Simulation summary

Formula  Symmetry  Theory  Remark  Result  expt.
Zn₂Zr₃  C2/m, No. 12  r²SCAN  -  energy above hull 54 meV/atom; cohesive energy 4.21 eV/atom; states at Fermi level 0.61 per eV per atom; unenhanced Sommerfeld coefficient 7.20 mJ/(mol K²); density 6.88 g/cm³  Zn2Zr3 (P42/mnm): density = 6.62 g/cm³ (single crystal, X-ray density)
hauerite (manganese disulfide) (MnS2)  -  r²SCAN  -  vibrational entropy (50 K) 6.3 J/(mol K); vibrational entropy (100 K) 24.9 J/(mol K); vibrational entropy (200 K) 60.3 J/(mol K); vibrational entropy (298 K) 86.1 J/(mol K); vibrational entropy (600 K) 135.3 J/(mol K); vibrational entropy (1000 K) 173.1 J/(mol K)  standard entropy = 99.9 J/(mol K) (hauserite, 298.15 K)
Sr6Al7O16  I-43d  r²SCAN  -  energy above hull 0.0 meV/atom; cohesive energy 6.05 eV/atom; states at Fermi level 0.08 per eV per atom; unenhanced Sommerfeld coefficient 5.5 mJ/(mol K²); density 3.42 g/cm³  -
amorphous Si₀.₁₆₇C₀.₈₃₃:H (22 at.% H, 2.106 g/cm3)  -  r2SCAN+rVV10  a learned potential made the glass  vibrational entropy at 300 K 0.878 k_B per atom; zero-point energy 177 meV/atom  -
Zn₄Cu₄La₃  Immm, No. 71  r²SCAN  -  energy above hull 43 meV/atom; cohesive energy 3.27 eV/atom; states at Fermi level 0.64 per eV per atom; unenhanced Sommerfeld coefficient 16.7 mJ/(mol K²); density 7.21 g/cm³  -
PtAgSb6  C2/m  r2SCAN+rVV10  -  energy above hull 120 meV/atom; cohesive energy 3.34 eV/atom; states at Fermi level 0.43 per eV per atom; unenhanced Sommerfeld coefficient 8.00 mJ/(mol K²); density 7.73 g/cm³; formation energy with spin-orbit coupling -0.070 eV/atom  -
Au₃Rh₂Y₃  P6̄2m, No. 189  PBEsol+DMFT  -  electronic heat capacity coefficient γ 8.680 mJ/(mol K²)  -
CrBeCs₂S₄  Fddd, No. 70  r2SCAN+rVV10  -  vibrational entropy (50 K) 50.4 J/(mol K); vibrational entropy (100 K) 114.4 J/(mol K); vibrational entropy (200 K) 208.8 J/(mol K); vibrational entropy (298 K) 276.0 J/(mol K); vibrational entropy (600 K) 405.6 J/(mol K); vibrational entropy (1000 K) 505.6 J/(mol K)  -
Co₂TbB₂  I4/mmm, No. 139  r²SCAN  -  energy above hull 0.0 meV/atom; states at Fermi level 0.29 per eV per atom; unenhanced Sommerfeld coefficient 3.40 mJ/(mol K²); density 8.41 g/cm³  -
ZnHf₂N  P6₃/mmc, No. 194  r2SCAN, harmonic, at constant volume  -  harmonic heat capacity at 298 K by r2SCAN 87.6 J/(mol K)  -
PtCoVNb  Pmmm, No. 47  r²SCAN  -  energy above hull 86 meV/atom; cohesive energy 5.72 eV/atom; states at Fermi level 0.63 per eV per atom; unenhanced Sommerfeld coefficient 5.88 mJ/(mol K²); density 11.6 g/cm³; formation energy with spin-orbit coupling -0.350 eV/atom  -
ZnCuHf₄  P4/mmm, No. 123  r²SCAN  -  energy above hull 2 meV/atom; cohesive energy 5.31 eV/atom; states at Fermi level 0.57 per eV per atom; unenhanced Sommerfeld coefficient 8.04 mJ/(mol K²); density 12.25 g/cm³; formation energy with spin-orbit coupling -0.178 eV/atom  -
La2AgGa  Fm-3m  r²SCAN  -  energy above hull 25 meV/atom; cohesive energy 3.85 eV/atom; states at Fermi level 0.80 per eV per atom; unenhanced Sommerfeld coefficient 7.52 mJ/(mol K²); density 6.86 g/cm³  -
InNiCoMg  F4̄3m, No. 216  PBEsol+DMFT  -  electronic heat capacity coefficient γ 12.108 mJ/(mol K²)  -
ZnHgSe₂  I4̄2d, No. 122  r2SCAN+rVV10  -  vibrational entropy (50 K) 36.8 J/(mol K); vibrational entropy (100 K) 77.2 J/(mol K); vibrational entropy (200 K) 135.2 J/(mol K); vibrational entropy (298 K) 172.4 J/(mol K); vibrational entropy (600 K) 240.8 J/(mol K); vibrational entropy (1000 K) 291.6 J/(mol K)  -
Ti6AuBi2  P-62m  r²SCAN  -  energy above hull 98 meV/atom; cohesive energy 4.23 eV/atom; states at Fermi level 0.83 per eV per atom; unenhanced Sommerfeld coefficient 17.55 mJ/(mol K²); density 8.63 g/cm³; formation energy with spin-orbit coupling -0.211 eV/atom  -
NiCo₈Zr₃  R3m, No. 160  r²SCAN  -  energy above hull 67 meV/atom; cohesive energy 5.13 eV/atom; states at Fermi level 0.90 per eV per atom; unenhanced Sommerfeld coefficient 25.6 mJ/(mol K²); density 8.37 g/cm³  -
Ir₃Sc₅Y₂  Cmc2₁, No. 36  r²SCAN  -  energy above hull 36 meV/atom; cohesive energy 5.73 eV/atom; states at Fermi level 1.01 per eV per atom; unenhanced Sommerfeld coefficient 23.9 mJ/(mol K²); density 7.60 g/cm³; formation energy with spin-orbit coupling -0.754 eV/atom  -
TiHfSe₂Te₂  P3m1, No. 156  PBEsol+DMFT  -  electronic heat capacity coefficient γ 4.194 mJ/(mol K²)  -
CuFeHf₂  Fm3̄m, No. 225  PBEsol+DMFT  -  electronic heat capacity coefficient γ 11.496 mJ/(mol K²)  -
TbBi2O4Br  P4/mmm  r²SCAN  -  isochoric heat capacity (50 K) 52.8 J/(mol K); isochoric heat capacity (100 K) 96.8 J/(mol K); isochoric heat capacity (200 K) 148.0 J/(mol K); isochoric heat capacity (298 K) 171.2 J/(mol K); isochoric heat capacity (600 K) 191.2 J/(mol K); isochoric heat capacity (1000 K) 196.8 J/(mol K)  -
Sn₃IrLa  Pmn2₁, No. 31  r²SCAN  -  energy above hull 31 meV/atom; cohesive energy 4.79 eV/atom; states at Fermi level 0.35 per eV per atom; unenhanced Sommerfeld coefficient 4.20 mJ/(mol K²); density 8.88 g/cm³; formation energy with spin-orbit coupling -0.622 eV/atom  -
ZnNi₂Ti  P4/mmm, No. 123  PBEsol+DMFT  -  electronic heat capacity coefficient γ 9.264 mJ/(mol K²)  -
MnMg₃O₄  Pmmm, No. 47  r2SCAN+U  -  vibrational entropy (50 K) 2.4 J/(mol K); vibrational entropy (100 K) 16.8 J/(mol K); vibrational entropy (200 K) 72.8 J/(mol K); vibrational entropy (298 K) 127.2 J/(mol K); vibrational entropy (600 K) 248.0 J/(mol K); vibrational entropy (1000 K) 345.6 J/(mol K)  -